First-principles data

At the r2SCAN+SOC level, ZnSiSbAs (I212121) shows a volume of the unit cell (16 atoms) of 390.1 Å³.

At the PBEsol level, Be3MgCd2Se6 (C2) shows a volume of the unit cell of 520.1 Å³ and a number of formula units Z of 2.

According to HSE06, VCu3 (P4/mmm) has a volume of the unit cell of 48.65 Å³ and a number of atoms in the cell of 4.

According to PBEsol, Ru2GeSi (P21) has a volume of the unit cell (8 atoms) of 108.0 Å³ and a volume per atom of 13.50 Å³.

According to r²SCAN, Zn2TeSe (Pmc21) has a volume of the unit cell (8 atoms) of 204.4 Å³ and a volume per atom of 25.55 Å³.

According to r²SCAN, Sr4CrFeO6 (C2/m) (remark: not the ground state; doubtful: the run may have ended in a false, metastable or unconverged electronic or spin state) has a volume of the unit cell (24 atoms) of 353.0 Å³.

According to RPBE, antiperovskite Cr3GaN has a volume of the unit cell (Z = 1) of 57.22 Å³.

At the BEEF-vdW level, USi2 (I41/amd) shows a volume of the unit cell (Z = 4) of 213.0 Å³.

At the HSE06 level, TaAgAl (Imma) shows a volume of the unit cell (12 atoms) of 195.7 Å³ and a volume per atom of 16.31 Å³.

According to r2SCAN+U, Sr7CaCo4Fe4O24 (R3m) has a volume of the unit cell (hexagonal axes) of 1346 Å³, a number of atoms in the cell of 120 and a volume per atom of 11.22 Å³.

At the r²SCAN level, Rb2AuGaCl6 (Fm-3m) shows a volume of the unit cell of 1049 Å³, a number of atoms in the cell of 40 and a volume per atom of 26.23 Å³.

According to TM, Ti3Rh2In3 (P-62m) has a volume of the unit cell (Z = 1) of 139.2 Å³.

At the r²SCAN level, BaRuSbF (P4/mmm) shows a volume of the unit cell (16 atoms) of 366.6 Å³.

At the r²SCAN level, Y2Zr2N3 (R-3m) shows a volume of the unit cell (hexagonal axes, Z = 3) of 322.8 Å³ and a volume per atom of 15.37 Å³.

According to LAK, KBiHf2O6 (I-42m) has a volume of the unit cell of 273.5 Å³ and a number of atoms in the cell of 20.

At the PBEsol level, Ba3Al2Si2 (Immm) shows a volume of the unit cell of 424.3 Å³ and a number of atoms in the cell of 14.